* La2CuZnN (P4/mmm): AM05 volume of the conventional unit cell (Z = 1) 100.5 Å³
* Ca(BrO3)2 (Fdd2): r2SCAN volume of the conventional unit cell (Z = 8) 1061 Å³
* Ti2ZnAl3 (P63/mmc): r2SCAN+D3(BJ)-ATM+SOC volume of the conventional unit cell 183.2 Å³, number of atoms in the cell 12, volume per atom 15.27 Å³
* Co2ZrGe (Fm-3m): r2SCAN volume of the conventional unit cell (16 atoms) 219.8 Å³